Simulation summary

| Formula | Theory | Single-crystal elastic constant C33 [GPa] | Single-crystal elastic constant C44 [GPa] | Single-crystal elastic constant C66 [GPa] |
|---|---|---|---|---|
| blue gold (AuIn2) | hybrid DFT (HSE06) | 87.4 | 25.1 | 25.1 |